Computed values

Within r2SCAN, Ba2SrAs2 [P-3m1] (+0.75% biaxial strain in the (0001) plane) is found to have a lowest Γ-point phonon frequency excluding acoustic modes (imaginary reported as negative) of 70.72 cm⁻¹.

Within LDA, hcp aluminium (sheared by +3.6% between the [1-100] and [0001] axes) is found to have a lowest Γ-point phonon frequency excluding acoustic modes (imaginary reported as negative) of 139.4 cm⁻¹.

Y3Sc2AlN6 [C2/m] was studied in PBEsol, where its lowest Γ-point phonon frequency excluding acoustic modes (imaginary reported as negative) equals -237.3 cm⁻¹.

Within MACE-MPA-0 (machine-learned potential), orthorhombic Pd5Ta [Cmmm, no. 65] (+1.6% (010) biaxial strain) is found to have a lowest Γ-point phonon frequency excluding acoustic modes (imaginary reported as negative) of 78.06 cm⁻¹.

tetragonal Co2NiPd [P4mm, no. 99] was studied in r2SCAN, where its lowest Γ-point phonon frequency excluding acoustic modes (imaginary reported as negative) equals 122.6 cm⁻¹.

Within rVV10, trigonal Nb2S2Se4Ta [P3m1, no. 156] is found to have a lowest Γ-point phonon frequency excluding acoustic modes (imaginary reported as negative) of 21.07 cm⁻¹.

Within LDA, tetragonal NiTi2 [I4/mmm, no. 139] (in the Ti2Pd lattice) is found to have a lowest Γ-point phonon frequency excluding acoustic modes (imaginary reported as negative) of 142.6 cm⁻¹.

orthorhombic AuLaS3Sr [Cmcm, no. 63] was studied in PBEsol, where its lowest Γ-point phonon frequency excluding acoustic modes (imaginary reported as negative) equals 33.57 cm⁻¹, its relative permittivity ε_r (electronic contribution, averaged over directions) equals 7.365 and its mean long-wavelength refractive index equals 2.714.